Simulation summary

We ran DFT-r2SCAN on orthorhombic Ti$_2$GaAl$_3$ (Cmmm) and found that its C$_{abs}$/V of a small sphere in water (400–700 nm) is 15 μm²/μm³ and its C$_{abs}$/V of a small sphere in water (700–1350 nm) is 5.5 μm²/μm³.

When cubic YRu$_2$ (Fd$\bar{3}$m) is calculated with DFT-r2SCAN, the C$_{abs}$/V of a small sphere in water (400–700 nm) is 9.8 μm²/μm³ and the C$_{abs}$/V of a small sphere in water (700–1350 nm) is 2.3 μm²/μm³.

When rhombohedral Ta$_2$Mo$_3$ (R$\bar{3}$m) is calculated with DFT-r2SCAN, the C$_{abs}$/V of a small sphere in water (400–700 nm) is 9.9 μm²/μm³ and the C$_{abs}$/V of a small sphere in water (700–1350 nm) is 3.8 μm²/μm³.

We ran r²SCAN+rVV10 on trigonal BaSrPd$_2$As$_2$ (P$\bar{3}$m1) and found that its C$_{abs}$/V of a small sphere in water (400–700 nm) is 32 μm²/μm³ and its C$_{abs}$/V of a small sphere in water (700–1350 nm) is 6.2 μm²/μm³.